r2SCAN+rVV10 predicts that the (11-20) surface of ZnAlSbTe (space group R3m) (ending in ZnAlSbTe over ZnAlSbTe, from the bulk band edges) has an E_vac − E_CBM of 3.52 eV.